| crystal | symmetry | method | remark | result |
|---|---|---|---|---|
| Rh2TeO6 | P42/mnm | r2SCAN + SOC | The undoped crystal's own electrons and holes change the coefficient by 10 μV/K or more up to 10²⁰ per cm³ at 300 K, up to 10²¹ at 600 K and up to 10²¹ at 900 K, and the second set's often at heavier doping and lower temperature too. Those values, of which some even have their sign reversed, hang on the gap, and on giving electrons and holes the same relaxation time. r2SCAN usually makes a gap too narrow. HSE06 gives these bands a gap of 1.50 eV | intrinsic S at 300 K -192 μV/K; intrinsic S at 600 K -156 μV/K; intrinsic S at 900 K -142 μV/K |
| intermetallic Mg₃Au₂Ga | P4/mmm | r²SCAN | - | product of resistivity and electron mean free path along the least favourable axis 10.2 ×10⁻¹⁶ Ω m² |
| F-43m TiPtGe(110) on P4mm PbTiO3(100) | - | r2SCAN+rVV10 with HSE06 band edges | - | valence band lineup (film measured from the substrate) 2.10 eV; conduction band lineup (film measured from the substrate) 0.74 eV |
| Sr2NiRh2 | Cmce | r²SCAN | metallic, and in good metals electrons carry most of the heat | B/G ratio 2.41; speed of sound (longitudinal) 4.00 km s⁻¹; v_t 2.07 km s⁻¹; average speed of sound 2.31 km s⁻¹; Debye temperature T_D 246 K; amorphous limit of the lattice thermal conductivity 0.58 W/mK |